Computed values

rhombohedral NiNp3O12Rb2 (R-3m, rhombohedral) | r2SCAN | absolute local spin moment on Ni including SOC: 1.58 μB | total spin magnetic moment with spin-orbit coupling: 2.94 μB per formula unit
monoclinic PdPt3Si4 (Pm, monoclinic) | r2SCAN | bulk modulus B: 180 GPa
pyrochlore Y2Ge2O7 (Fd-3m), holes | r2SCAN + spin-orbit coupling | Seebeck coefficient at 600 K and a carrier concentration of 1e+18 cm⁻³: 826 uV/K | Seebeck coefficient at 600 K and a carrier concentration of 1e+19 cm⁻³: 628 uV/K | Seebeck coefficient at 600 K and a carrier concentration of 1e+20 cm⁻³: 429 uV/K | Seebeck coefficient at 600 K and a carrier concentration of 1e+21 cm⁻³: 230 uV/K
orthorhombic CaSn2Y (Pmc21, orthorhombic) | r2SCAN | Vzz at the Ca nucleus: -0.41 ×10²¹ V/m² | asymmetry parameter of the electric field gradient at Ca: 0.30 | Ca NQCC (absolute value): 0.406 MHz | highest ν_NQR(Ca): 0.086 MHz | Vzz at the Y nucleus: 1.52 ×10²¹ V/m² | asymmetry parameter of the electric field gradient at Y: 0.94
tetragonal MoPt4 (I4/m, tetragonal), (100) surface, slab thickness = 9.3 Å | PBEsol | surface formation energy: 2.9 J/m^2
orthorhombic Cl4La3O4Sb (Pmm2, orthorhombic), for T = 300 K | r2SCAN | lattice thermal conductivity along the a axis within a single 100 nm grain: 2.9 W/mK | b-axis lattice thermal conductivity of a single 100 nm grain: 1.8 W/mK | intragranular κ_lat along the c axis (grain size 100 nm): 0.65 W/mK
Ba2PdAuAl6 (R-3m) | r2SCAN | Vzz at the Ba nucleus: -12.4 ×10²¹ V/m² | asymmetry parameter of the electric field gradient at Ba: 0.00 | Ba NQCC (absolute value): 70.8 MHz | highest ν_NQR(Ba): 35.4 MHz | asymmetry parameter of the electric field gradient at Pd: 0.00
Cmcm HfGe2(021) on F-43m GaAs(110) | r2SCAN+rVV10 | shortest distance across the interface: 2.40 angstrom | interface dipole: 0.13 eV
monoclinic ordered Sn0.5Ge0.125Si0.375 (Cm, monoclinic) | GFN1-xTB (tight binding) | average volume per atom: 28 Å³ per atom
tetragonal As4CaGa2Sn (I-42m, tetragonal) | HSEsol | calculated bandgap: 0.8 eV
monoclinic CsNa2Te2 (P21/m, monoclinic) | r2SCAN+rVV10 | average volume per atom: 37 Å³ per atom
orthorhombic BiHf (Cmcm, orthorhombic), (010) surface | r2SCAN+rVV10 | work function: 4.3 eV
monoclinic ordered In0.2Al0.8As0.4Sb0.6 (Cm, monoclinic) | optB88-vdW (remark: doubtful: it includes the strain energy of another functional's geometry) | enthalpy of formation: -0.3 eV atom⁻¹
monoclinic BaP3Pt2 (P21/c, monoclinic) | r2SCAN | me* (DOS): 1.1 mₑ | effective conduction band density of states (300 K): 2.9e+19 cm⁻³ | energy of the next conduction band above the lowest one: 0.00 eV | effective mass of holes: 0.49 mₑ | valence band DOS mass: 0.50 mₑ | effective density of states in the valence band at 300 K: 8.9e+18 cm⁻³
monoclinic BSc3Se6 (C2/m, monoclinic) | r2SCAN+rVV10 | enthalpy of formation: -1.5 eV atom⁻¹
orthorhombic calcium tellurite (CaTeO3) (Pnma, orthorhombic) | r2SCAN | Vzz at the Ca nucleus: 1.92 ×10²¹ V/m² | asymmetry parameter of the electric field gradient at Ca: 0.49 | Ca NQCC (absolute value): 1.89 MHz | highest ν_NQR(Ca): 0.395 MHz | Vzz at the Te nucleus: -44.0 ×10²¹ V/m² | asymmetry parameter of the electric field gradient at Te: 0.18